First-principles data

compound	space group	method	cell volume [Å³]	number of atoms in the cell
ThFeCo2Ni2	Cmmm	r2SCAN	171.0	12